Simulation summary

Crystal	Space group	System	Method	Directional harmonic mean hole mass ⟨1/m_h*⟩⁻¹ [m₀]	Strain energy [meV atom⁻¹]	Average in-plane stress (tensile positive) [GPa]	experiment
zinc-blende boron phosphide	F4̄3m, no. 216	ε_biax = +2.4% in the (001) plane, all other strains zero	PBEsol+D3(BJ)	0.265	16.79	9.590	-
silicon carbide	P6₃mc, no. 186	ε_biax = +1.6% in the (0001) plane, all other strains zero	PBE	0.522	9.413	8.762	SiC (6H, P63mc): hole mass 1 m_e (p-type, Hall measurements)